First-principles data

1. Se$_{63}$Ge$_{37}$ glass: r²SCAN with HSE06's shift (remark: a learned potential made the glass) refractive index (1550 nm) 2.661
2. orthorhombic indium niobate (Cmcm, #63): r2SCAN crystal density 5.089 g/cm^3, mean NN distance 1.889 angstrom, lattice parameter along the a axis 6.006 angstrom, b 8.877 angstrom, lattice parameter c 6.652 angstrom, ⟨d$_{NN}$⟩ (Nb site, 4-fold coordination) 1.855 angstrom
3. MgAg2HfTe4 (I-42m): PBEsol one-third of the trace of the high-frequency dielectric tensor 8.515, direction-averaged n(0) 2.918
4. orthorhombic Mo$_{12}$PtSi$_3$ (Pmmm, #47): r2SCAN worst-axis ρ$_{0λ}$ 25.2 ×10⁻¹⁶ Ω m²
5. tetragonal ordered Ta$_{1.5}$Nb$_{0.5}$Se (P4mm, #99): r²SCAN+rVV10 worst-axis ρ$_{0λ}$ 35.2 ×10⁻¹⁶ Ω m²
6. NaAg3HfS4 (Imm2): MS0 effective mass of electrons 0.39 mₑ
7. orthorhombic Sr$_3$ZnO$_4$ (Cmmm, #65): PBE0-1/3 calculated direct band gap 4.939 eV
8. trigonal ordered Sc$_{4.5}$Al$_{1.5}$N (P$\bar{3}$m1, #164): r2SCAN bulk modulus 93 GPa
9. orthorhombic Mn$_2$AlSi (Pmmm, #47): r2SCAN interband part of Im ε(ω) at a photon energy of 3 eV 16, interband part of Im ε(ω) at a photon energy of 5 eV 9.5
10. tetragonal BaRu$_2$SiP (I4mm, #107): rSCAN near-Fermi-level density of states (DOS, window half-width ≈ 0.2 eV) 0.411 states/eV per atom
11. rhombohedral silver tantalate (R$\bar{3}$c, #167), $\mathrm{Ag_{Ta}}$ center, reservoirs: phases into which the host would decompose: r²SCAN with HSE06 band edges energy of formation for net charge -4 with the electron chemical potential at the VBM 8.71 eV
12. trigonal ZrRuI$_6$ (P31m, #157), absolute temperature 300 K: r²SCAN+rVV10 lattice thermal conductivity along the a axis within a single 100 nm grain 0.40 W/mK, grain-interior phonon thermal conductivity parallel to b at 100 nm grain size 0.40 W/mK, grain-interior phonon thermal conductivity parallel to c at 100 nm grain size 2.5 W/mK